Simulation summary

DFT (r2SCAN) predicts that a (11-20) slab of Pd$_4$HfSc$_3$ in R-3m, No. 166 (9.3 Å film) has a work function Φ of 3.5 eV.
DFT (PBEsol) predicts that InSr$_3$O in Pm-3m, No. 221 has a density of states within about 0.4 eV of the Fermi energy of 0.681 states/eV per atom, a Hill shear modulus of 20.66 GPa, a Young's modulus (Voigt–Reuss–Hill average) of 53.37 GPa, an elastic tensor component C$_{11}$ of 55.80 GPa, an elastic tensor component C$_{12}$ of 36.06 GPa and an elastic tensor component C$_{44}$ of 33.73 GPa.